{"compound": "SnZn3Li2N4", "space_group": "I-42m, No. 121", "method": "HSE06", "unit cell volume [Å³]": 223.6, "number of atoms in the cell": 20}
{"compound": "Na2O (sodium oxide)", "space_group": "Pn-3m, No. 224", "method": "LDA", "unit cell volume (6 atoms) [Å³]": 118.6}